First-principles data

r2SCAN+SOC run on Sr3MgRu2O9 [P-3m1] finished: MAE per unit volume = 0.25 MJ/m³, magnetic anisotropy energy (MAE) = 0.14 meV per magnetic atom
r2SCAN+SOC run on GeV4Se8 [I-4m2] finished: MAE per unit volume = 0.12 MJ/m³, anisotropy field = 0.97 T, hardness parameter κ = 1.23, upper limit of the energy product = 20 kJ/m³, spin magnetisation = 0.32 T
r2SCAN+SOC run on V12As7 [P-6] finished: MAE per unit volume = 0.071 MJ/m³, magnetic anisotropy energy (MAE) = 0.010 meV per magnetic atom
r2SCAN+SOC run on C16H24Mn2N2O10 [P-1] finished: MAE per unit volume = 0.0052 MJ/m³, magnetic anisotropy energy (MAE) = 0.0077 meV per magnetic atom
r2SCAN+SOC run on Mn3Si (trimanganese silicide) [I4/mmm] finished: MAE per unit volume = 1.48 MJ/m³, magnetic anisotropy energy (MAE) = 0.15 meV per magnetic atom, hardness parameter κ = 5.22, upper limit of the energy product = 14 kJ/m³, spin magnetisation = 0.26 T
r2SCAN+SOC run on CaMnSn [P4/nmm] finished: MAE per unit volume = 0.64 MJ/m³, magnetic anisotropy energy (MAE) = 0.30 meV per magnetic atom
r2SCAN+SOC run on Na4OsO5 [I4] (remark: may be wrong, to judge by measurements) finished: MAE per unit volume = -51.1 MJ/m³, magnetic anisotropy energy (MAE) = -38 meV per magnetic atom, spin magnetisation = 0.19 T
r2SCAN+SOC run on V6Fe5Ni [Immm] finished: MAE per unit volume = 0.082 MJ/m³, magnetic anisotropy energy (MAE) = 0.0065 meV per magnetic atom, spin magnetisation = 0.09 T